r2SCAN meta-GGA run on Co₄Nb₂TiGe₄ (Imm2) finished: average distance from Nb to its 6 nearest neighbors = 2.717 Å